First-principles data

compound, symmetry, system, method, result
monoclinic W2ScYN6, C2/c, -, r2SCAN, Y RMS displacement per axis at 0 K 0.036 Å; Sc RMS displacement per axis at 0 K 0.042 Å; W RMS displacement per axis at 0 K 0.027 Å; N RMS displacement per axis at 0 K 0.057 Å
cubic V4MgS8, F-43m, -, r2SCAN, Mg RMS displacement per axis at 298 K 0.091 Å; V RMS displacement per axis at 298 K 0.080 Å; S RMS displacement per axis at 298 K 0.085 Å
triclinic C19H16O2, P-1, -, r²SCAN+rVV10, ΔE_f -0.09 eV per atom
tetragonal Cu4RhNi, P4/mmm, -, r2SCAN, magnetic moment per atom 0.13 Bohr magnetons per atom
orthorhombic MgP2, Cmce, -, r2SCAN, b-axis hole effective mass 0.52 m_e; hole effective mass along the a axis 0.70 m_e; effective hole mass along the crystallographic c axis 1.2 m_e
Y5Si1.5Sn1.5, P6_3/mcm, randomly substituted solid solution, r2SCAN, alloy mixing energy E_mix 18.5 meV atom⁻¹; interaction parameter of mixing Ω_mix 0.198 eV per shared site; net magnetic spin moment μ_spin 0.04 Bohr magnetons per atom; density 5.17 g/cm^3; excess volume over the linear Vegard interpolation between end members 0.2 %
trigonal Ru2CaBa3O9, P-3m1, -, r2SCAN, lattice parameter a 5.794 Å; unit-cell parameter c 7.130 Å; density 6.394 g/cm^3; mean nearest-neighbour (NN) spacing 2.147 Å
Sr2CdUO6, P21/c, -, r2SCAN, u_rms(Sr) along a at 298 K 0.090 Å; root-mean-square displacement of strontium atoms along b at 298 K 0.089 Å; rms thermal displacement of Sr atoms parallel to c at 298 K 0.094 Å; u_rms(Cd) along a at 298 K 0.079 Å; root-mean-square displacement of cadmium atoms along b at 298 K 0.076 Å; rms thermal displacement of Cd atoms parallel to c at 298 K 0.076 Å
rhombohedral Hg2SrAs2, R-3m, lattice fixed to that of SrSn2As2, optB88-vdW, density of states within about 0.2 eV of the Fermi energy 0.178 states/eV per atom
LaGaZrO5, C2/c, -, r2SCAN, lanthanum electric field gradient (V_zz) 30.0 ×10²¹ V/m²; EFG asymmetry parameter η at the La site 0.33; abs(C_Q) for La 150 MHz; position of the highest-frequency peak in the lanthanum NQR spectrum 31.7 MHz; gallium electric field gradient (V_zz) 3.37 ×10²¹ V/m²; EFG asymmetry parameter η at the Ga site 0.36
rhombohedral CaTl3Rb3Cl8, R-3m, -, r²SCAN+rVV10, in-plane (ab) hole effective mass 1.6 m_e; effective hole mass along the crystallographic c axis 6.1 m_e
α-ZrS2O8, -, "temperature: 300, mass of: O, mass: 4.0", "Boltzmann equation in the hybrid HSE06, with O's mass set to 4", average phonon linewidth-to-frequency ratio at 300 K from the HSE06 Boltzmann transport equation with the mass of one element altered 9.70 %